Computed values

formula  space group  method  enthalpy of formation [eV/atom]  experiment
Li5HF4  R-3m  SG4  -2.37  -
YRh2Sb  P21/m  r2SCAN meta-GGA  -0.80  -
SrCa2O3  Immm  MACE-MPA-0+D3(BJ) (machine-learned potential)  -2.96  -
SrRhPdAs2  I-4m2  r2SCAN meta-GGA  -0.80  -
CaMnSbO6  P-31c  r2SCAN+U  -1.99  -
3R-silver indium oxide  -  PBE+D3  -1.05  -
NaGaS2  I-42d  r2SCAN meta-GGA  -1.13  -
NaCr2RhO8  C2/m  r2SCAN meta-GGA  -1.71  -
FrPH  P1  r2SCAN+rVV10  -0.39  -
NbMnRuGe  F-43m  r2SCAN meta-GGA  -0.24  -
magnetite (Fe3O4)  Fd-3m  r2SCAN meta-GGA  -1.64  formation enthalpy -1118.4 kJ/mol (magnetite, 298.15 K)
LaGa3  Pmmn  HSE06 hybrid DFT  -0.60  -
Cr3MnB4  Pmm2  r2SCAN meta-GGA  -0.42  -
SrNiReO6  C2  r2SCAN+U  -1.98  -
MgZn3SeTe3  Amm2  DFT (PBEsol)  -0.52  -
CaY2Cu15  P6/mmm  r2SCAN meta-GGA  -0.17  -